Calculated properties

FrRbAt2O6 in Pm, no. 6; r2SCAN; electrons per atom (filled shells, Rb 4p): 6.0; band centre from the valence band top (filled shells, Rb 4p): -9.06 eV; electrons per atom (filled shells, At 6p): 2.0; band centre from the valence band top (filled shells, At 6p): -4.79 eV; electrons per atom (filled shells, O 2p): 5.0; band centre from the valence band top (filled shells, O 2p): -1.96 eV
C3H5ClCu2N4S in C2/c, no. 15; r2SCAN+rVV10; electrons per atom (filled shells, Cu 3d): 9.7; band centre from the valence band top (filled shells, Cu 3d): -1.07 eV; electrons per atom (filled shells, C 2p): 2.7; band centre from the valence band top (filled shells, C 2p): -5.97 eV; electrons per atom (filled shells, N 2p): 2.9; band centre from the valence band top (filled shells, N 2p): -5.92 eV
TlHg3Se2 in C2/m, no. 12; r2SCAN+rVV10; electrons per atom (filled shells, Tl 6s): 1.9; band centre from the Fermi level (filled shells, Tl 6s): -5.20 eV; electrons per atom (filled shells, Tl 6p): 1.0; electrons per atom (filled shells, Hg 5d): 10; band centre from the Fermi level (filled shells, Hg 5d): -7.25 eV; electrons per atom (filled shells, Se 4p): 4.8
Cs2CeScSe4 in P-3m1, no. 164; r2SCAN+rVV10; electrons per atom (filled shells, Cs 5p): 6.0; band centre from the valence band top (filled shells, Cs 5p): -9.75 eV; electrons per atom (filled shells, Ce 5d): 1.8; electrons per atom (filled shells, Ce 4f): 1.2; band centre from the valence band top (filled shells, Ce 4f): -0.30 eV; electrons per atom (filled shells, Sc 3d): 1.5
La6ZnGe2 in Immm, no. 71; r2SCAN; electrons per atom (filled shells, La 5d): 2.2; band centre from the Fermi level (filled shells, La 5d): -1.27 eV; electrons per atom (filled shells, La 4f): 0.1; band centre from the Fermi level (filled shells, La 4f): -1.01 eV; electrons per atom (filled shells, Zn 3d): 9.9; band centre from the Fermi level (filled shells, Zn 3d): -6.95 eV
Cs3La3UTe8 in R-3m, no. 166; r2SCAN+rVV10; electrons per atom (filled shells, U 5f): 2.9; band centre from the valence band top (filled shells, U 5f): -0.57 eV; electrons per atom (filled shells, Te 5s): 1.7; band centre from the valence band top (filled shells, Te 5s): -10.12 eV; electrons per atom (filled shells, Te 5p): 4.7; band centre from the valence band top (filled shells, Te 5p): -1.63 eV
La2Pd4CuGe3 in P-4m2; r2SCAN; electrons per atom (filled shells, Cu 3d): 9.7; band centre from the Fermi level (filled shells, Cu 3d): -2.61 eV; electrons per atom (filled shells, Ge 4s): 1.4; band centre from the Fermi level (filled shells, Ge 4s): -8.86 eV; electrons per atom (filled shells, Ge 4p): 2.9; band centre from the Fermi level (filled shells, Ge 4p): -2.99 eV
Mn4GaSnC2 in P-6m2, no. 187; r2SCAN; electrons per atom (filled shells, Sn 5s): 1.5; band centre from the Fermi level (filled shells, Sn 5s): -7.88 eV; electrons per atom (filled shells, Sn 5p): 2.8; band centre from the Fermi level (filled shells, Sn 5p): -4.53 eV; electrons per atom (filled shells, C 2p): 3.4; band centre from the Fermi level (filled shells, C 2p): -5.39 eV
La3AsSe6 in Cmc21; r2SCAN+rVV10; electrons per atom (filled shells, Se 4p): 4.6; band centre from the valence band top (filled shells, Se 4p): -2.01 eV
BaSrMgAsP in Cmc21; r2SCAN+rVV10; electrons per atom (filled shells, P 3p): 5.0; band centre from the valence band top (filled shells, P 3p): -1.16 eV
PdHBr4 in C2/c, no. 15; r2SCAN+rVV10; electrons per atom (filled shells, Pd 4d): 8.7; band centre from the Fermi level (filled shells, Pd 4d): -3.56 eV; electrons per atom (filled shells, H 1s): 0.6; band centre from the Fermi level (filled shells, H 1s): -6.19 eV; electrons per atom (filled shells, Br 4p): 5.2; band centre from the Fermi level (filled shells, Br 4p): -2.84 eV
BiHfTaO6 in P-31c, no. 163; r2SCAN; electrons per atom (filled shells, Ta 5d): 2.3; band centre from the valence band top (filled shells, Ta 5d): -4.66 eV; electrons per atom (filled shells, O 2p): 4.9; band centre from the valence band top (filled shells, O 2p): -3.30 eV
Ba8RhAgAu2 in P2/m, no. 10; r2SCAN; electrons per atom (filled shells, Au 5d): 9.8; band centre from the Fermi level (filled shells, Au 5d): -4.87 eV
ScMn12 in I-4m2, no. 119; r2SCAN; electrons per atom (filled shells, Sc 3d): 1.9; band centre from the Fermi level (filled shells, Sc 3d): -1.89 eV; electrons per atom (filled shells, Mn 3d): 5.6; band centre from the Fermi level (filled shells, Mn 3d): -3.37 eV
Ag2Mn2InS6 in C2/m; r2SCAN; electrons per atom (filled shells, In 5p): 1.6; electrons per atom (filled shells, S 3p): 4.8; band centre from the Fermi level (filled shells, S 3p): -3.36 eV
Mg3Ni2Al in Fd-3m; r2SCAN; electrons per atom (filled shells, Ni 3d): 9.0; band centre from the Fermi level (filled shells, Ni 3d): -1.80 eV; electrons per atom (filled shells, Al 3p): 3.0; band centre from the Fermi level (filled shells, Al 3p): -3.42 eV
YIrAs in P-62m; r2SCAN; electrons per atom (filled shells, Y 4d): 2.3; band centre from the Fermi level (filled shells, Y 4d): -3.27 eV; electrons per atom (filled shells, Ir 5d): 8.0; band centre from the Fermi level (filled shells, Ir 5d): -3.03 eV; electrons per atom (filled shells, As 4s): 1.5; band centre from the Fermi level (filled shells, As 4s): -12.37 eV
Y3Co2Si4 in C2/m; r2SCAN; electrons per atom (filled shells, Y 4d): 2.3; band centre from the Fermi level (filled shells, Y 4d): -2.62 eV; electrons per atom (filled shells, Co 3d): 7.9; band centre from the Fermi level (filled shells, Co 3d): -2.11 eV; electrons per atom (filled shells, Si 3p): 2.9; band centre from the Fermi level (filled shells, Si 3p): -3.15 eV
La2Mo3O12 (lanthanum(III) molybdate) in C2/c, no. 15; r2SCAN; electrons per atom (filled shells, La 5d): 1.0; band centre from the valence band top (filled shells, La 5d): -2.72 eV; electrons per atom (filled shells, La 4f): 0.2; band centre from the valence band top (filled shells, La 4f): -1.71 eV; electrons per atom (filled shells, Mo 4d): 3.4; band centre from the valence band top (filled shells, Mo 4d): -3.59 eV
ZrH2S in R3m, no. 160; r2SCAN; electrons per atom (filled shells, Zr 4d): 2.8; band centre from the valence band top (filled shells, Zr 4d): -4.55 eV; electrons per atom (filled shells, H 1s): 1.1; band centre from the valence band top (filled shells, H 1s): -5.43 eV; electrons per atom (filled shells, S 3p): 4.6; band centre from the valence band top (filled shells, S 3p): -3.72 eV
Rb3PaTe4 in Cmmm, no. 65; r2SCAN+rVV10; electrons per atom (filled shells, Rb 4p): 6.0; band centre from the valence band top (filled shells, Rb 4p): -11.02 eV; electrons per atom (filled shells, Pa 6d): 2.8; electrons per atom (filled shells, Pa 5f): 1.7; band centre from the valence band top (filled shells, Pa 5f): -0.94 eV; electrons per atom (filled shells, Te 5s): 1.7
MgPd3Al9 in C2/m, no. 12; r2SCAN; electrons per atom (filled shells, Pd 4d): 9.3; band centre from the Fermi level (filled shells, Pd 4d): -4.56 eV; electrons per atom (filled shells, Al 3p): 2.3; band centre from the Fermi level (filled shells, Al 3p): -4.26 eV
Mg2PtGe in P63/mmc; r2SCAN; electrons per atom (filled shells, Pt 5d): 9.2; band centre from the Fermi level (filled shells, Pt 5d): -4.53 eV; electrons per atom (filled shells, Ge 4s): 1.6; band centre from the Fermi level (filled shells, Ge 4s): -9.54 eV; electrons per atom (filled shells, Ge 4p): 3.6; band centre from the Fermi level (filled shells, Ge 4p): -4.04 eV
ZrCo2Ga3 in P6/mmm, no. 191; r2SCAN; electrons per atom (filled shells, Ga 4p): 2.4; band centre from the Fermi level (filled shells, Ga 4p): -4.19 eV